ScNiSn (F-43m); PBEsol; cell volume V (12 atoms): 225.6 Å³